Computed values

Be5Se2Te3 (I-4m2, tetragonal)
functional: PBEsol
Debye temperature (elastic): 367.6 K

NiHfTe (Cmcm)
functional: r²SCAN+rVV10
Ni 3d PDOS at EF (states/eV/Ni atom): 0.32
Hf 5d PDOS at EF (states/eV/Hf atom): 0.71
Te 5s PDOS at EF (states/eV/Te atom): 0.012
Te 5p PDOS at EF (states/eV/Te atom): 0.34